At the r2SCAN meta-GGA level, intermetallic SrAg4Ga2 (No. 65) shows a resistivity–mean free path product along the worst axis of 15.3 ×10⁻¹⁶ Ω m².
At the r2SCAN meta-GGA level, intermetallic FeCu3 (No. 123) shows a resistivity–mean free path product along the worst axis of 14.7 ×10⁻¹⁶ Ω m².
According to r2SCAN meta-GGA, intermetallic NdAu3Al7 (No. 167) has a resistivity–mean free path product along the worst axis of 61.7 ×10⁻¹⁶ Ω m².
At the r2SCAN+rVV10 level, La4SBr5 (No. 12) shows a resistivity–mean free path product along the worst axis of 724 ×10⁻¹⁶ Ω m².
According to r2SCAN meta-GGA, the zirconium titanium antimonide ZrTi2Sb3 (No. 26) has a resistivity–mean free path product along the worst axis of 120 ×10⁻¹⁶ Ω m² and a current spin polarisation P of -11 %.
At the r2SCAN meta-GGA level, intermetallic BaAu (No. 63) shows a resistivity–mean free path product along the worst axis of 26.7 ×10⁻¹⁶ Ω m².
At the r2SCAN meta-GGA level, Mn2Se3 (C2/m) shows a resistivity–mean free path product along the worst axis of 53.0 ×10⁻¹⁶ Ω m² and a current spin polarisation P of 100 %.
At the r2SCAN meta-GGA level, LaAu2Sb (Pmmn) shows a resistivity–mean free path product along the worst axis of 34.0 ×10⁻¹⁶ Ω m².
At the r2SCAN meta-GGA level, intermetallic Ca2VIr3 (No. 194) shows a resistivity–mean free path product along the worst axis of 18.4 ×10⁻¹⁶ Ω m².
At the r2SCAN+U+rVV10 level, Cs2VI5Cl (No. 8) shows a resistivity–mean free path product along the worst axis of 655 ×10⁻¹⁶ Ω m² and a current spin polarisation P of 81 %.
At the r2SCAN meta-GGA level, ordered Sr0.5Ca0.5Ag (No. 123) shows a resistivity–mean free path product along the worst axis of 11.5 ×10⁻¹⁶ Ω m².
At the r2SCAN meta-GGA level, the calcium rhodium phosphide Ca3Rh2P3 (No. 63) shows a resistivity–mean free path product along the worst axis of 82.1 ×10⁻¹⁶ Ω m².
According to r2SCAN+rVV10, intermetallic BaAu6Bi2 (No. 71) has a resistivity–mean free path product along the worst axis of 29.6 ×10⁻¹⁶ Ω m².
According to r2SCAN meta-GGA, Ca2Mg3Pt2 (C2/m) has a resistivity–mean free path product along the worst axis of 19.2 ×10⁻¹⁶ Ω m².
At the r2SCAN meta-GGA level, the calcium palladium platinum boride Ca3PdPt6B2 (No. 166) shows a resistivity–mean free path product along the worst axis of 35.9 ×10⁻¹⁶ Ω m².
At the r2SCAN meta-GGA level, intermetallic Mg4PtAg (No. 12) shows a resistivity–mean free path product along the worst axis of 15.0 ×10⁻¹⁶ Ω m².